PBEsol run on Ba2Sc2O5 in P4/mmm finished: cell volume = 139.0 Å³, number of atoms in the cell = 9
revPBE run on tetragonal LaOF in P4/nmm finished: cell volume (6 atoms) = 100.8 Å³
r²SCAN run on CuAlMo2O8 in P2 finished: cell volume (Z = 1) = 123.4 Å³, volume per atom = 10.28 Å³
PBEsol run on HfPd5Si in Cmmm finished: cell volume (Z = 2) = 213.9 Å³
PBE run on Li3Sr5Ag in I4mm finished: cell volume = 678.4 Å³, number of formula units Z = 2
r²SCAN run on ordered ZrSe0.75S0.25 in I4mm finished: cell volume = 323.1 Å³, number of atoms in the cell = 16
PBEsol run on YBiV2O8 in I-4m2 finished: cell volume (24 atoms) = 328.5 Å³
r2SCAN+U+rVV10 run on NaNi2CoO6 in Cm finished: cell volume (20 atoms) = 222.0 Å³
r²SCAN run on YZrIrO6 in I4mm finished: cell volume = 197.6 Å³, number of formula units Z = 2
PBE run on Cs2TlNiF6 in Fm-3m finished: cell volume (40 atoms) = 757.9 Å³, volume per atom = 18.95 Å³
r2SCAN+rVV10 run on Mg2HgO3 in P3m1 finished: cell volume = 77.16 Å³, number of atoms in the cell = 6
r2SCAN+rVV10 run on Ca2Zn6Al in P-3m1 finished: cell volume (Z = 1) = 163.9 Å³, volume per atom = 18.21 Å³
r²SCAN run on rutile HfO2 (remark: doubtful: two programs disagree under PBEsol) finished: cell volume = 74.38 Å³, number of atoms in the cell = 6, volume per atom = 12.40 Å³
PBEsol run on MnPd3Ag4 in Immm finished: cell volume (Z = 2) = 247.4 Å³, volume per atom = 15.46 Å³
rSCAN run on MgZn2Te3 in P3m1 finished: cell volume = 180.8 Å³, number of formula units Z = 1
PET-MAD-S 1.6 (machine-learned potential) run on CuZn2AlS4 in I-42m finished: cell volume (Z = 2) = 303.9 Å³
r²SCAN run on SrPtZnAl in R3m finished: cell volume (hexagonal axes, 12 atoms) = 273.4 Å³, volume per atom = 22.78 Å³
PBEsol run on AlGa5N6 in R3 finished: cell volume (hexagonal axes, Z = 3) = 403.6 Å³
r²SCAN run on W2CS2 in P63/mmc finished: cell volume = 152.8 Å³, number of formula units Z = 2, volume per atom = 15.28 Å³
SevenNet-0 (machine-learned potential) run on diaspore (HAlO2) in Pnma finished: cell volume (16 atoms) = 120.2 Å³
r²SCAN run on Zr2TiZn6 in P6/mmm finished: cell volume = 147.3 Å³, number of atoms in the cell = 9, volume per atom = 16.37 Å³
r2SCAN+rVV10 run on Ag2Zn11Al3 in P-6m2 finished: cell volume = 235.8 Å³, number of formula units Z = 1, volume per atom = 14.74 Å³
r2SCAN+rVV10 run on Al2CrSe4 in C2/m finished: cell volume (14 atoms) = 327.3 Å³
MACE-MPA-0 (machine-learned potential) run on Ge5Si9 in C2 finished: cell volume = 597.6 Å³, number of formula units Z = 2